Computed values

SnGe2STe2 [No. 156]
functional: DFT-PBEsol
lowest optical phonon at the zone centre (negative if imaginary): 59.73 cm⁻¹

PdCo2PtGe2 [P3m1]
functional: PET-OMat-S (machine-learned potential)
formation energy: -0.2 eV per atom

Sn3VS6Se2 [No. 10], Pb_Sn center (site 2 of 3), 1 out of 6
functional: MACE-MPA-0 (machine-learned potential)
remark: doubtful: it includes the strain energy of another functional's geometry
substitution energy: 0.7 eV

Zr3HfO8 [No. 121], Nb_Zr center, Wyckoff position 4d (0, 0.5, 0.25)
functional: DD-RSH-CAM
transition level above valence band (+1/0): 4.36 eV
transition level below conduction band (+1/0): 2.46 eV
transition level above valence band (0/-1): 4.89 eV
transition level below conduction band (0/-1): 1.93 eV

BaxSr1−xCu2O2 (x = 0.5) [No. 141], random alloy
functional: DFT-HSE06
computed band gap with spin-orbit coupling: 2.80 eV

TeF6 [No. 229], at 6 GPa
functional: G0W0+BSE
binding energy of the lowest direct exciton: 3.531 eV
energy of the lowest bright exciton: 8.772 eV
refractive index at 589 nm with excitons: 1.386

NdNaSe2 [No. 166]
functional: r2SCAN+rVV10
mean Bader basin volume (Na): 9.7 Å³
mean Bader basin volume (Nd): 19.8 Å³
mean Bader basin volume (Se): 39.0 Å³

Co2Nb2Y [No. 139]
functional: DFT-r2SCAN
field gradient Vzz (Co): -4.14 ×10²¹ V/m²
field gradient's asymmetry (Co): 0.00
quadrupole coupling size (Co): 42.0 MHz
highest NQR line (Co): 9.00 MHz

In3ZnAsS4 [No. 1]
functional: HISS
remark: without LO-TO splitting
highest zone-center phonon frequency: 339 cm⁻¹

OsBa2O6 [No. 225]
functional: DFT-HSE06
computed band gap: 2.2 eV

Ba7LaCu4CO32As7 [No. 6]
functional: r2SCAN+U
bulk modulus: 58 GPa

Cu2NaTeCl8 [No. 2]
functional: r2SCAN+U+rVV10
net magnetic moment: 0.1 μB per atom

BiZn2IrO8 [Cmmm]
functional: DFT-HSE06
computed band gap: 0.3 eV

Ra4Te3Se [No. 65]
functional: r2SCAN+SOC
valence spin splitting: 0.00 meV
valence spin splitting coefficient α: 0.00 eV Å
conduction spin splitting: 0.00 meV
conduction spin splitting coefficient α: 0.00 eV Å

KRbCs2Br4 [No. 10]
functional: r2SCAN+rVV10
field gradient Vzz (Rb): 1.39 ×10²¹ V/m²
field gradient's asymmetry (Rb): 0.39
quadrupole coupling size (Rb): 4.50 MHz
highest NQR line (Rb): 2.31 MHz
field gradient Vzz (K): 0.41 ×10²¹ V/m²
field gradient's asymmetry (K): 0.32

LaOS [No. 64], O and S on each other's sites, charge: 0
functional: DFT-r2SCAN
energy to exchange two nearby atoms: 3.21 eV

GeH3Cl [No. 36], under biaxial strain of +1% in the (001) plane
functional: rVV10
remark: doubtful
hole mass (harmonic mean over directions): 1.319 m_e

W3Nb3Ta4 [No. 38]
functional: DFT-PBEsol
bulk modulus: 227 GPa

C15 ZrZn2 [Fd-3m]
functional: DFT-r2SCAN
field gradient Vzz (Zr): 0.00 ×10²¹ V/m²
field gradient Vzz (Zn): 3.53 ×10²¹ V/m²
field gradient's asymmetry (Zn): 0.00
quadrupole coupling size (Zn): 10.4 MHz
highest NQR line (Zn): 3.12 MHz

NpYLi2Cl8 [No. 10]
functional: DFT-HSE06
computed band gap: 3.2 eV

cubic Sc2O3 [No. 206], neutral V_O center, O-rich chemical potentials
functional: DFT-r2SCAN
unrelaxed formation energy: 7.06 eV
change of net moment: 0.0 μB

Mn2As [No. 6]
functional: DFT-r2SCAN
computed band gap: 0.0 eV

Cd2Zn3SSe4 [R3m]
functional: r2SCAN0
computed band gap: 2.8 eV

AlAg5 [No. 10]
functional: DFT-r2SCAN
mean Bader charge (Ag): -0.19 e
mean Bader charge (Al): 0.93 e